LDA predicts that tetragonal potassium hexaiodotellurate(IV) (K₂TeI₆) in I4/m, tetragonal (keeping the K₂TeAt₆ lattice) has a calculated smallest valence-to-conduction band gap at the same k-point of 1.790 eV.

r2SCAN predicts that tetragonal Ba₂MgAg₃Al₄ in P4̄m2, tetragonal has a calculated band gap of 0.0 eV.

PET-MAD-S 1.6 (machine-learned potential) predicts that rhombohedral Al₅CuSe₆S₂ in R3m, rhombohedral has a formation energy from the elements of -1.0 eV atom⁻¹.

HSE06 + SOC gives holes in orpiment (arsenious sulfide) a Seebeck coefficient at 600 K and a carrier concentration of 1e+18 cm⁻³ of 664 μV/K, a Seebeck coefficient at 600 K and a carrier concentration of 1e+19 cm⁻³ of 466 μV/K, a Seebeck coefficient at 600 K and a carrier concentration of 1e+20 cm⁻³ of 272 μV/K and a Seebeck coefficient at 600 K and a carrier concentration of 1e+21 cm⁻³ of 106 μV/K.

Stillinger-Weber (force field) predicts that trigonal Cd₅HgSe₄Te₂ in P3m1, trigonal ([112̄0] axis strained uniaxially by +3%) has a minimum optical phonon frequency ω_min at the Γ point (imaginary modes negative) of 26.66 cm⁻¹.

HSEsol predicts that rhombohedral PtCo₃Ni in R3m, rhombohedral ([010] axis strained uniaxially by -0.75%) has an atomic volume of 12 Å^3/atom.

OFR2 predicts that a neutral vacant hafnium site (VHf) (12-fold site) in hexagonal Hf₆GaBi₂ in P6̄2m, hexagonal (pure-element reservoirs, 27-atom supercell) (remark: doubtful: it includes the strain energy of another functional's geometry) has a formation energy of 2.1 eV.

r2SCAN predicts that beta-Y2NCl3 in C2/m has an E above hull of 0.0 meV atom⁻¹, an E_coh of 5.28 eV atom⁻¹ and a crystallographic density Dx of 3.59 g/cm^3.